DFT results

formula	symmetry	method	result
trigonal Zr6CN5	P-31m	DFT-HSE06	unit cell volume (Z = 1) 144.6 Å³; volume per atom 12.05 Å³
tetragonal Ti3TaIr2	P4/mmm	DFT-r2SCAN	volume of the conventional unit cell (Z = 1) 93.72 Å³; volume per atom 15.62 Å³
monoclinic AsSAt	P21/m	DFT-PBEsol	volume of the unit cell 179.4 Å³; number of formula units Z 2
CsO	Immm	PET-OMat-S (machine-learned potential)	conventional cell volume 220.0 Å³; number of atoms in the cell 8
monoclinic ScYSi2O7	C2	DFT-PBEsol	unit cell volume (22 atoms) 266.8 Å³
Al2AsN	Cm	DFT-r2SCAN	cell volume 249.9 Å³; number of atoms in the cell 16
FeZn2	P4/mmm	DFT-r2SCAN	unit cell volume 47.43 Å³; number of atoms in the cell 3
monoclinic Ta4TiV3Fe4	P2/m	DFT-PBEsol	unit cell volume (12 atoms) 163.5 Å³